Task: estimate the r2SCAN result for InPt$_5$Si (P4/mmm).
Answer: superconducting temperature at other mu star (0.10) 0.00 K and superconducting temperature at other mu star (0.16) 0.00 K

Task: estimate the r2SCAN result for AsLaNiRhSn (P4/nmm).
Answer: field gradient Vzz (As) 0.81 ×10²¹ V/m², field gradient's asymmetry (As) 0.00, quadrupole coupling size (As) 6.13 MHz and highest NQR line (As) 3.06 MHz